Ag2GeTe2S in Cmc21 by r2SCAN+rVV10 → unit cell volume 657.4 Å³, number of formula units Z 4, volume per atom 27.39 Å³
BaMgNdO6Ta in P2_1 by DFT (r2SCAN) → unit cell volume 260.6 Å³, number of atoms in the cell 20
PZO in Cmcm by DFT-PBEsol → unit cell volume 557.6 Å³, number of formula units Z 8
Fe2NbTe3 in P2_1/m by r2SCAN+rVV10 → unit cell volume (12 atoms) 289.4 Å³
CN2Tl in P6_3/mmc by DFT-PBEsol → unit cell volume (Z = 2) 127.8 Å³
O2SnSr in Pmmn by rev-vdW-DF2 → unit cell volume (8 atoms) 167.4 Å³
Ga3Zr in I4/mmm by MACE-MPA-0 (machine-learned potential) → unit cell volume 139.1 Å³, number of formula units Z 2
Ag4La3O4Y in I4mm by DFT-PBEsol → unit cell volume 475.6 Å³, number of formula units Z 2
YScTa2Ir4Sb2P2 in Pm by DFT (r2SCAN) → unit cell volume (Z = 1) 233.7 Å³
OsTaTe4 in C2/m by r2SCAN+rVV10 → unit cell volume 637.2 Å³, number of atoms in the cell 24, volume per atom 26.55 Å³
Li2Ni4O5 in P-3m1 by r2SCAN+U+rVV10 → unit cell volume (Z = 2) 190.3 Å³, volume per atom 8.650 Å³
Ti2SiGe in Pmmm by DFT-PBEsol → unit cell volume 59.43 Å³, number of atoms in the cell 4
CdO8S2Sr in R-3 by r2SCAN-L → unit cell volume (hexagonal axes, Z = 3) 453.3 Å³, volume per atom 12.59 Å³
Ge6S4Se2Sn3Te3 in Cm by PET-OMAD-S (machine-learned potential) → unit cell volume 852.8 Å³, number of formula units Z 2
Ga3InN4 in Cm by GFN1-xTB (tight binding) → unit cell volume (16 atoms) 222.4 Å³
As5In8Sb3 in Pm by DFT-PBE → unit cell volume 514.8 Å³, number of formula units Z 1, volume per atom 32.17 Å³
SrTaCu2As3 in Pnma by DFT (r2SCAN) → unit cell volume 538.7 Å³, number of atoms in the cell 28, volume per atom 19.24 Å³
C9Si in R3m by DFT (r2SCAN) → unit cell volume (hexagonal axes, Z = 3) 196.8 Å³
CoO2Pt in R-3m by hybrid DFT (HSE06) → unit cell volume (hexagonal axes) 121.9 Å³, number of formula units Z 3
NiSiV in F-43m by PET-OMat-S (machine-learned potential) → unit cell volume (Z = 4) 163.6 Å³
H9KTcTl in R3 by DFT (r2SCAN) → unit cell volume (hexagonal axes, 36 atoms) 518.0 Å³
Al5As4Sb in R3m by GFN1-xTB (tight binding) → unit cell volume (hexagonal axes) 671.7 Å³, number of formula units Z 3
GaAl3PAs3 in P3m1 by DFT (r2SCAN) → unit cell volume 178.0 Å³, number of atoms in the cell 8
AgK7O4 in Imm2 by DFT (r2SCAN) → unit cell volume (24 atoms) 570.3 Å³